First-principles data

Crystal & Symmetry & Case & experimental value & Theory & Remark & Surface ionization energy [eV] \\
\hline
ordered InAs$_{0.25}$P$_{0.75}$ & No. 215 & (100)-oriented surface, terminated by half a plane of AsP, with 2 In beneath, from the bulk band edges & - & hybrid DFT (HSE06) & - & 5.51 \\
Mo3 Se4 Te4 W1 & No. 8 & 2D form, 3L & - & HLE16 & doubtful & 6.70 \\
Cl1 Pr1 Te1 & No. 129 & (001)-oriented surface, terminated by half a plane of Cl, with Pr beneath, from the bulk band edges & - & hybrid DFT (HSE06) & 4f levels left out & 6.11 \\
α-CsCl & - & (110)-oriented surface, CsCl-terminated, with CsCl beneath, from the bulk band edges & CsCl (Pm-3m): surface ionisation energy 7.71 eV (photoelectric threshold) & hybrid DFT (HSE06) & - & 6.62 \\